Computed values

cubic Al1 Ca1 In1 Sr1 (F-43m) was studied in r²SCAN, where its states at the Fermi level per eV per atom of its element (Sr 4d) equals 0.34, its states at the Fermi level per eV per atom of its element (Ca 3d) equals 0.40, its states at the Fermi level per eV per atom of its element (In 5s) equals 0.046, its states at the Fermi level per eV per atom of its element (In 5p) equals 0.47 and its states at the Fermi level per eV per atom of its element (Al 3p) equals 0.61. Within r²SCAN with HSE06's shift, amorphous Zn76Mg24 oxide (remark: a learned potential made the glass) is found to have a refractive index at 633 nm of 1.967. monoclinic Ca2 O6 Rh1 Y1 (P21/c) was studied in HSE, where its computed least direct gap equals 1.15 eV. Within r²SCAN, tetragonal Al8 Au4 Ga1 Sr1 (P4mm) is found to have a shear modulus of 44.1 GPa, a Young's modulus of 115 GPa, a Poisson ratio of 0.31, a density of 7.22 g/cm³, a hydrostatic bulk modulus of 99.1 GPa and a universal anisotropy index of 0.29. Within WC, D023 Pd3In (uniaxial [001] strain of +1.5%, laterally clamped) (remark: doubtful: the average over energy may be far from the value at the Fermi level itself, and can even change the other way) is found to have a density of states within about 0.2 eV of the Fermi level of 0.443 states/eV per atom. Within r²SCAN+rVV10, a neutral Ga vacancy defect in rhombohedral Co3 Ga2 Ge2 (R-3m) is found to have a change of the net moment by a vacancy of 0.00 μB. Nb3B2 (P4/mbm) (no spin) was studied in r²SCAN, where its volume equals 12.7 Å³ per atom. orthorhombic Pt1 Zr2 (Pnma) was studied in r²SCAN, where its resistivity times mean free path along worst axis equals 41.6 ×10⁻¹⁶ Ω m². Within r²SCAN+U, orthorhombic K1 Mn1 Na1 O2 (Cccm) (at 300 kelvin) is found to have a cubic forces at classical thermal displacements percent of harmonic of 24, a four phonon percent of heat carrying phonons scattering of 26 and a tunnelling percent of conductivity of 31. cubic GaN was studied in a calculation of effective masses (r²SCAN on HSE06's structure, without spin-orbit coupling), where its density-of-states mass of the electrons equals 0.18 mₑ, its density-of-states mass of the holes equals 2.92 mₑ, its mean hole mass equals 0.92 mₑ, its electron mass in the lightest direction equals 0.18 mₑ, its electron mass in the heaviest direction equals 0.18 mₑ and its distance from the electrons' edge to the other spin's equals 0.00 eV. In the lab, it shows an electron mass of 0.15 m_e (zincblende). In the lab, GaN (wurtzite, P63mc) shows a hole mass of 0.8 m_e (approximate). Within SOGGA, orthorhombic Ir1 Mn1 Mo1 Si1 (Imm2) is found to have a volume of 13.0 Å³ per atom. Within evGW@r²SCAN, tetragonal Ag1 Cl4 Cu3 (I-42m) (biaxially strained by -0.8% in the (001) plane) is found to have a computed band gap of 2.19 eV. Within r²SCAN+D3(BJ), a nanosheet of rhombohedral Al1 P1 Se3 (R3) (4-layer stack) is found to have a cleavage energy of 0.36 J/m². monoclinic Br4 In1 K2 Na1 (P2/m) was studied in r²SCAN+rVV10 shifted to the HSE06 gap, where its onset of direct absorption at 1 per μm equals 3.80 eV, its computed onset above band gap equals 0.17 eV, its onset of direct absorption at 10 per μm equals 4.24 eV, its direct absorption at 589 nm equals 0.00 per μm and its efficiency of an ideal solar cell 0.5 μm thick by direct absorption equals 0.3 %. orthorhombic As1 B1 F10 Sr1 (Pnma) was studied in r²SCAN, where its density equals 3.40 g/cm³. Within HSE, BaSb2F12 (P-1) is found to have a computed layer band gap of 7.67 eV.